Calculated properties

According to phonons at Γ and the response to a field (r2SCAN), BaZrN2 (P4/nmm, No. 129) (temperature: 300, bands: hse06, carriers: electrons, doping: 19) has an εs (AMSET input) of 30.0 and an effective polar optical phonon energy of 41 meV.
According to phonons at Γ and the response to a field (r2SCAN), Ag2In2GeS6 (Cc, No. 9) has an εs (AMSET input) of 10.2 and an effective polar optical phonon energy of 22 meV.
According to phonons at Γ and the response to a field (r2SCAN+rVV10), MgSnAsP (I212121, No. 24) has an εs (AMSET input) of 11.3 and an effective polar optical phonon energy of 37 meV.
At the phonons at Γ and the response to a field (r2SCAN) level, Ag2ZnSiTe4 (I-4, No. 82) (temperature: 600, bands: hse06, carriers: holes, doping: 19) shows an εs (AMSET input) of 11.3 and an effective polar optical phonon energy of 21 meV.